| formula | symmetry | theory | colour CIELAB (L*) | colour CIELAB (a*) | colour CIELAB (b*) | colour CIELAB (C*) |
|---|---|---|---|---|---|---|
| NiSbP | P21/c, #14 | DFT-r2SCAN | 82 | -1 | 0.00 | 1 |
| Pd2AgB | R3m, #160 | DFT-r2SCAN | 81 | -2 | 10 | 10 |
| Sc3Pd2Ga7 | Cmmm, #65 | DFT-r2SCAN | 80 | 0.00 | 2 | 2 |
| CuTi8N4 | C2/m, #12 | DFT-r2SCAN | 76 | -1 | 4 | 4 |
| Mg3IrAg2 | Cmmm, #65 | DFT-r2SCAN | 83 | 5 | 6 | 7 |
| Ba2Mg3Ga2 | C2/m, #12 | DFT-r2SCAN | 78 | -3 | 1 | 3 |
| MgAgSn | I4/mmm | DFT-r2SCAN | 93 | 3 | 3 | 5 |
| Y2Rh3ZnGa4 | P-4m2, #115 | DFT-r2SCAN | 78 | 6 | 0.00 | 6 |
| Cu4AuZn3 | Pmma | DFT-r2SCAN | 91 | -2 | 22 | 23 |
| Sr2Ni3CuGe4 | P-4m2, #115 | DFT-r2SCAN | 78 | 3 | 16 | 16 |
| HoPd2Si | Pnma, #62 | DFT-r2SCAN | 78 | -1 | 6 | 6 |
| CoRh2Ga8 | C2/m | DFT-r2SCAN | 76 | 0.00 | -1 | 1 |
| PdGe4 | Ccce, #68 | DFT-r2SCAN | 86 | -1 | -2 | 2 |
| Pd3Au4Zn | C2/m | DFT-r2SCAN | 84 | 0.00 | 7 | 7 |
| Y4Ru2Rh | R-3m, #166 | DFT-r2SCAN | 77 | 2 | 8 | 8 |
| La2RuCu3Ga4 | P-4m2 | DFT-r2SCAN | 80 | -1 | 4 | 4 |
| Mg5Si3 | I4/mcm, #140 | DFT-r2SCAN | 79 | 3 | -6 | 7 |
| Sc4ZnGaAl2 | R-3m, #166 | DFT-r2SCAN | 81 | -1 | 4 | 4 |
| Y3Ni3Ga8 | C2/m, #12 | DFT-r2SCAN | 79 | 1 | 3 | 3 |
| SrLaPt8B2 | P6/mmm, #191 | DFT-r2SCAN | 80 | 3 | 4 | 5 |
| NiZnGa | Amm2, #38 | DFT-r2SCAN | 72 | 8 | 4 | 9 |
| Y3Te4 | I4/mmm, #139 | r2SCAN+rVV10 | 60 | 3 | 0.00 | 3 |
| Ti5Mn4In | P4/mmm, #123 | DFT-r2SCAN | 78 | 0.00 | 2 | 2 |
| Ba2IrGa | R3m, #160 | r2SCAN+rVV10 | 73 | -3 | -1 | 3 |
| Sc2ZrRh3 | P4/mmm | DFT-r2SCAN | 71 | 6 | 13 | 14 |
| La6Ge3SeS2 | C2/m, #12 | r2SCAN+rVV10 | 62 | 4 | -4 | 6 |
| LaMg2Pd2Ga2 | R-3m, #166 | DFT-r2SCAN | 72 | 10 | -1 | 10 |
| NbVIr6 | P-6m2, #187 | DFT-r2SCAN | 83 | 0.00 | -1 | 1 |
| Mg2ZnGa5 | Pbam, #55 | DFT-r2SCAN | 95 | 1 | 2 | 2 |
| DyRhIn5 | P4/mmm, #123 | DFT-r2SCAN | 81 | 0.00 | -2 | 2 |
| Ba2Ni3Ga5 | Ibam | DFT-r2SCAN | 76 | 2 | 5 | 5 |
| CaMg6Al | Amm2, #38 | DFT-r2SCAN | 92 | 1 | 0.00 | 1 |